Simulation summary

crystal  symmetry  method  result
Ta2MoAu  Fm-3m  r2SCAN+rVV10  unit-cell volume 272.3 Å³; number of atoms in the cell 16
Ag3Na2Cl5  C2/m  DFT (PBEsol)  unit-cell volume 416.6 Å³; number of formula units Z 2
ZnIrFeHf  F-43m  DFT (r2SCAN)  cell volume 241.3 Å³; number of formula units Z 4
RbC8  P6/mmm  DFT (PBE)  cell volume 122.7 Å³; number of formula units Z 1; volume per atom 13.63 Å³
Ga3TlS4  I422  DFT (LDA)  unit cell volume 331.3 Å³; number of atoms in the cell 16
AuBiS2  C2/m  rev-vdW-DF2  volume of the conventional unit cell 401.4 Å³; number of atoms in the cell 16
ZrTa5C6  C2/m  DFT (r2SCAN)  volume of the conventional unit cell 272.9 Å³; number of atoms in the cell 24
LaAg2PS4  C2/m  PET-OMAD-S (machine-learned potential)  cell volume V (Z = 2) 306.7 Å³; volume per atom 19.17 Å³